First-principles data

r2SCAN shifted to the HSE06 gap predicts that Nd<sub>4</sub>N<sub>2</sub>Se<sub>3</sub> in C2/c has a long-wavelength limit of the optical refractive index n<sub>∞</sub> of 2.62, a high-frequency dielectric constant of 6.84, a refractive index n (λ = 589 nm) of 2.84, a double refraction at long wavelengths of 0.056, an optical anisotropy Δn (589 nm) of 0.086 and a photon energy at which the direct absorption coefficient reaches 1 μm⁻¹ of 2.42 eV.

HSE06 + spin-orbit coupling predicts that ScSeS in C2/m has an intrinsic thermopower along the most conductive direction at 600 K of -108 μV K⁻¹, an intrinsic thermopower along the most conductive direction at 900 K of -15 μV K⁻¹, a thermoelectric power of the undoped crystal along its second-best conducting axis at 600 K of 118 μV K⁻¹, a thermoelectric power of the undoped crystal along its second-best conducting axis at 900 K of 18 μV K⁻¹, a S (undoped, third-best conducting axis, 600 K) of -330 μV K⁻¹ and a S (undoped, third-best conducting axis, 900 K) of -294 μV K⁻¹.